Simulation summary

Task: estimate the HSE06 result for double perovskite La₂ZnRhO₆.
Answer: maximum absolute site-projected moment within Rh spheres 0.58 μB

Q: What does HSE06 give for Fe1 H1 O14 P4 Ra2 [P1]?
A: The maximum absolute site-projected moment within Fe spheres is 4.11 μB.

Q: What does HSE06 give for RbCeCuCl₆ (rubidium cerium copper chloride) [P1̄]?
A: The maximum absolute site-projected moment within Ce spheres is 0.97 μB and the maximum absolute site-projected moment within Cu spheres is 0.69 μB.

Task: estimate the HSE06 result for Fe1 H2 Li3 O10 P2 V1 [P1].
Answer: maximum absolute site-projected moment within Fe spheres 3.48 μB and maximum absolute site-projected moment within V spheres 1.55 μB

Task: estimate the HSE06 result for K₃UCl₆ (potassium uranium chloride) [P2₁/c].
Answer: maximum absolute site-projected moment within U spheres 2.72 μB

Task: estimate the HSE06 result for GeIrO4 [Cmmm].
Answer: maximum absolute site-projected moment within Ir spheres 0.49 μB

Q: What does HSE06 give for Sr2VO(AsO4)2 [Cc]?
A: The maximum absolute site-projected moment within V spheres is 0.73 μB.

Task: estimate the HSE06 result for CuV₄O₁₁ (copper vanadium oxide) [Cm].
Answer: maximum absolute site-projected moment within Cu spheres 0.76 μB